According to DFT-PBEsol, Rb₂SBr₆ [Fm3̄m] has a volume of the unit cell of 1101 Å³ and a number of formula units Z of 4.
At the PET-MAD-S 1.6 (machine-learned potential) level, GaInAsSb [Pmm2] shows a volume of the unit cell of 228.6 Å³ and a number of formula units Z of 2.
At the DFT-r2SCAN level, InAu₂Mg₃ [P4/mmm] shows a volume of the unit cell of 115.6 Å³, a number of atoms in the cell of 6 and a volume per atom of 19.26 Å³.
At the GFN1-xTB (tight binding) level, Si₄Ge₃C [Cm] shows a volume of the unit cell of 314.0 Å³ and a number of atoms in the cell of 16.
According to DFT-r2SCAN, TaLuO₄ [Pmn2₁] has a volume of the unit cell of 253.0 Å³ and a number of formula units Z of 2.
At the DFT-r2SCAN level, HfRuGe2 [Pbam] shows a volume of the unit cell of 773.3 Å³, a number of atoms in the cell of 48 and a volume per atom of 16.11 Å³.
According to DFT-r2SCAN, CdPb₃Te₄ [Imma] has a volume of the unit cell of 1066 Å³ and a number of atoms in the cell of 32.
According to rev-vdW-DF2, CuO2 [P42/mnm] has a volume of the unit cell of 57.58 Å³, a number of formula units Z of 2 and a volume per atom of 9.597 Å³.
At the DFT-PBEsol level, MnMg₆O₈ [Fm3̄m] shows a volume of the unit cell of 585.4 Å³ and a number of atoms in the cell of 60.
At the DFT-PBE level, InF₃ [Pm3̄m] shows a volume of the unit cell (4 atoms) of 73.72 Å³ and a volume per atom of 18.43 Å³.
According to DFT-r2SCAN, Nb₂Ta₂N₅ [Cm] has a volume of the unit cell of 202.6 Å³, a number of formula units Z of 2 and a volume per atom of 11.25 Å³.
At the DFT-PBEsol level, BaGeAs₂ [I4̄2d] shows a volume of the unit cell of 438.6 Å³ and a number of formula units Z of 4.
At the DFT-r2SCAN level, AgNi₆Y₁₂ [Im3̄] shows a volume of the unit cell of 913.5 Å³ and a number of formula units Z of 2.
At the DFT-r2SCAN level, BiLiTe₂O₈ [C2/c] shows a volume of the unit cell (Z = 4) of 576.0 Å³.
At the rev-vdW-DF2 level, Bi₂TeSeS [C2/m] shows a volume of the unit cell of 597.8 Å³ and a number of atoms in the cell of 20.
According to DFT (LDA), AgCsO [I4/mmm] has a volume of the unit cell (24 atoms) of 604.4 Å³ and a volume per atom of 25.18 Å³.
According to DFT-HSE06, AuNiPdTi [I4̄m2] has a volume of the unit cell (8 atoms) of 114.4 Å³.
At the DFT-r2SCAN level, Tl2ZrCl4IBr [Cm] shows a volume of the unit cell (Z = 2) of 579.1 Å³.
At the PET-MAD-S 1.6 (machine-learned potential) level, Mg2CdZnSe4 [R3m] shows a volume of the unit cell (hexagonal axes, 24 atoms) of 624.4 Å³ and a volume per atom of 26.02 Å³.
According to r²SCAN+D4, zircon-type ScPO₄ [I4₁/amd] has a volume of the unit cell (Z = 4) of 249.6 Å³.
According to PET-OMAD-S (machine-learned potential), WMoO₅ [Fmm2] (remark: doubtful: it relaxed to a cell whose proportions differ from the given one's by over 8%) has a volume of the unit cell (Z = 4) of 459.5 Å³ and a volume per atom of 16.41 Å³.
According to r²SCAN+D3(BJ), ClF [P2₁/c] has a volume of the unit cell of 143.4 Å³, a number of formula units Z of 4 and a volume per atom of 17.93 Å³.
At the PET-MAD-S 1.6 (machine-learned potential) level, Pd3Al [Immm] shows a volume of the unit cell (Z = 2) of 116.3 Å³.
According to PET-OMat-S+D3(BJ) (machine-learned potential), GaAl₂Li₃O₆ [C2/m] has a volume of the unit cell (Z = 2) of 198.6 Å³.